compound & symmetry & functional & remark & result & expt. \\
\hline
Br3 In1 Tl1 & P2$_{1}$/c, no. 14 & r2SCAN+rVV10 & - & E$_{hull}$ 46 meV atom⁻¹; cohesive energy of the solid 2.80 eV/atom; ρ 5.32 g/cm³; formation energy with SOC -0.873 eV/atom & - \\
RaAl$_{2}$(CO$_{3}$)$_{2}$(OH)$_{4}$·3H$_{2}$O & P-1, no. 2 & r2SCAN+rVV10 & - & E$_{hull}$ 0.0 meV atom⁻¹; cohesive energy of the solid 4.82 eV/atom; ρ 3.45 g/cm³; formation energy with SOC -1.787 eV/atom & - \\
Cl8 Hg1 Rb3 Tl3 & R-3m, no. 166 & r2SCAN+rVV10 & - & E$_{hull}$ 54 meV atom⁻¹; cohesive energy of the solid 2.92 eV/atom; ρ 4.31 g/cm³; formation energy with SOC -1.499 eV/atom & - \\
Co3 Li7 Mn2 O12 & C2/m, no. 12 & r2SCAN+U & - & E$_{hull}$ 1 meV atom⁻¹; ρ 4.51 g/cm³ & - \\
KTl2PdF6 & P21/c & r2SCAN meta-GGA & - & E$_{hull}$ 53 meV atom⁻¹; cohesive energy of the solid 3.45 eV/atom; ρ 6.16 g/cm³; formation energy with SOC -1.979 eV/atom & - \\
Ag2 Cd1 F8 Zn1 & P-1, no. 2 & r2SCAN meta-GGA & - & E$_{hull}$ 45 meV atom⁻¹; cohesive energy of the solid 3.17 eV/atom; ρ 5.36 g/cm³ & - \\
Sr$_{2}$ErRuO$_{6}$ double perovskite & - & r2SCAN meta-GGA & 4f levels left out & E$_{hull}$ 0.0 meV atom⁻¹; ρ 6.64 g/cm³; total magnetic moment without the 4f contribution 0.00 μB per formula unit & - \\
ScSI & Pmmn & r2SCAN+rVV10 & - & E$_{hull}$ 0.0 meV atom⁻¹; cohesive energy of the solid 4.79 eV/atom; ρ 3.83 g/cm³; formation energy with SOC -1.872 eV/atom & - \\
LaGaOS2 & Pca21 & r2SCAN meta-GGA & - & E$_{hull}$ 0.0 meV atom⁻¹; cohesive energy of the solid 5.27 eV/atom; ρ 4.75 g/cm³ & - \\
F8 Sr2 Zr1 & C2/m, no. 12 & r2SCAN meta-GGA & - & E$_{hull}$ 66 meV atom⁻¹; cohesive energy of the solid 5.61 eV/atom; ρ 4.71 g/cm³ & - \\
Ge1 O5 Pa1 Rb1 & C2/c, no. 15 & r2SCAN meta-GGA & - & E$_{hull}$ 17 meV atom⁻¹; cohesive energy of the solid 5.92 eV/atom; ρ 5.77 g/cm³; formation energy with SOC -2.785 eV/atom & - \\
ordered Hg$_{0.8}$Cd$_{0.2}$F$_{2}$ & I4/m, no. 87 & r2SCAN meta-GGA & - & E$_{hull}$ 1 meV atom⁻¹; cohesive energy of the solid 2.57 eV/atom; ρ 8.75 g/cm³; formation energy with SOC -1.770 eV/atom & - \\
Ca1 Hf2 O8 W1 & Cmmm, no. 65 & r2SCAN meta-GGA & - & E$_{hull}$ 117 meV atom⁻¹; cohesive energy of the solid 7.01 eV/atom; ρ 7.77 g/cm³; formation energy with SOC -3.214 eV/atom & - \\
Br1 Se1 Tb1 & Pmmn, no. 59 & r2SCAN+rVV10 & 4f levels left out & E$_{hull}$ 8 meV atom⁻¹; ρ 5.72 g/cm³ & - \\
Cl3 Os1 & R-3m, no. 166 & r2SCAN+rVV10 & - & E$_{hull}$ 39 meV atom⁻¹; cohesive energy of the solid 3.73 eV/atom; ρ 5.03 g/cm³; formation energy with SOC -0.602 eV/atom & Cl3 Os1 (phase not stated): density = 5.3 g/cm³, formation enthalpy = -190.4 kJ/mol, or -0.4933 eV/atom (298 K) \\
Br4 Cd1 Tl2 & Pbam, no. 55 & r2SCAN+rVV10 & - & E$_{hull}$ 25 meV atom⁻¹; cohesive energy of the solid 2.70 eV/atom; ρ 6.20 g/cm³; formation energy with SOC -0.936 eV/atom & - \\